Simulation summary

HSE gives tetragonal PtPdSi4 in P4/mmm a lowest optical phonon frequency at Γ (imaginary shown as negative) of 84.63 cm^-1. r²SCAN gives orthorhombic B2NP in Pmn21 (at 3 GPa) a lowest optical phonon frequency at Γ (imaginary shown as negative) of 236.4 cm^-1, an average κ_L at room temperature of 69.26 W/(m K) and a directionally averaged lattice thermal conductivity at room temperature without isotope scattering of 73.54 W/(m K). vdW-DF2 gives cubic HgInBr in F-43m a lowest optical phonon frequency at Γ (imaginary shown as negative) of 46.49 cm^-1. PET-MAD-S 1.6+D3(BJ) (machine-learned potential) predicts that Sc2CF2 in R-3m (+1.5% biaxial strain in the (0001) plane) has a lowest optical phonon frequency at Γ (imaginary shown as negative) of 171.1 cm^-1. GGA-PBEsol predicts that monoclinic Ga3AlPSb3 in Cm has a lowest optical phonon frequency at Γ (imaginary shown as negative) of 45.88 cm^-1. SevenNet-l3i5+D3(BJ) (machine-learned potential) predicts that trigonal SnS2O6 in P-3m1 has a lowest optical phonon frequency at Γ (imaginary shown as negative) of -124.9 cm^-1. GGA-PBEsol gives HfSnO4 in Cmmm (at 2.5 GPa) a lowest optical phonon frequency at Γ (imaginary shown as negative) of 104.7 cm^-1, an average κ_L at room temperature of 30.13 W/(m K) and a directionally averaged lattice thermal conductivity at room temperature without isotope scattering of 30.66 W/(m K). r²SCAN gives trigonal KMgSbCl6 in P312 a lowest optical phonon frequency at Γ (imaginary shown as negative) of 27.98 cm^-1, a ⟨ε_∞⟩ of 2.979, a mean long-wavelength refractive index of 1.726 and a n_e − n_o of -0.148. PBEsol+SOC predicts that cubic Ag3Cd in Pm-3m (on the lattice of Ag3In) has a lowest optical phonon frequency at Γ (imaginary shown as negative) of 101.5 cm^-1. HSE06+D3 gives 2H-WS2 in P63/mmc a lowest optical phonon frequency at Γ (imaginary shown as negative) of 21.86 cm^-1. MACE-MPA-0 (machine-learned potential) gives Ag2HgGeTe4 in I-4 (+1.5% biaxial strain in the (001) plane, other dimensions held) a lowest optical phonon frequency at Γ (imaginary shown as negative) of 28.58 cm^-1. r²SCAN gives orthorhombic Li2PtO2 in Immm a lowest optical phonon frequency at Γ (imaginary shown as negative) of 171.7 cm^-1, an average κ_L at room temperature of 15.13 W/(m K) and a directionally averaged lattice thermal conductivity at room temperature without isotope scattering of 15.26 W/(m K).